Calculated properties

Fe5Nb2Zr (R3m), double counting: fixed, bands: pbesol, kelvin: 300 by PBEsol+DMFT at 300 K with a fixed double counting → magnetic-ion share of the DMFT DOS at the gap edge where that share is smaller (0 if gapless or if a wide band sets the gap) 0.00 %